First-principles data

| compound | symmetry | functional | remark | result |
|---|---|---|---|---|
| Tl3Er3PaS8 | R-3m | r2SCAN+rVV10 | - | cell volume V (hexagonal axes) 1220 Å³; number of formula units Z 3; volume per atom 27.10 Å³ |
| V4Cr3Fe | C2 | HSE | - | cell volume V (Z = 2) 188.8 Å³ |
| Au<sub>2</sub>RbCs<sub>5</sub>O | No. 107 | r²SCAN | - | cell volume V (Z = 2) 770.0 Å³ |
| Fe2Co5Ni | I4/mmm | HSE | - | cell volume V 187.8 Å³; number of formula units Z 2 |
| Hf<sub>6</sub>N<sub>2</sub>O | No. 162 | rev-vdW-DF2 | - | cell volume V 136.3 Å³; number of atoms in the cell 9 |
| B2AlN3 | Imm2 | GGA-PBEsol | - | cell volume V 86.97 Å³; number of atoms in the cell 12 |
| Cr<sub>3</sub>HfC<sub>2</sub>N<sub>2</sub> | No. 166 | GGA-PBEsol | not the ground state; doubtful | cell volume V (hexagonal axes) 224.8 Å³; number of formula units Z 3 |
| GeSi2N4 | Pm | PET-OMAD-S (machine-learned potential) | - | cell volume V 155.1 Å³; number of formula units Z 2 |
| HgMoTe2 | P63/mmc | r2SCAN+rVV10 | - | cell volume V 214.4 Å³; number of atoms in the cell 8 |
| In<sub>3</sub>LaCl<sub>6</sub> | No. 14 | r2SCAN+rVV10 | - | cell volume V (20 atoms) 627.6 Å³; volume per atom 31.38 Å³ |
| Ba2Mn3As2O2 | I4/mmm | GGA-PBEsol | not the ground state | cell volume V 311.9 Å³; number of formula units Z 2 |
| Bi<sub>4</sub>CuLa<sub>2</sub> | No. 115 | r2SCAN+rVV10 | - | cell volume V 207.1 Å³; number of formula units Z 1; volume per atom 29.59 Å³ |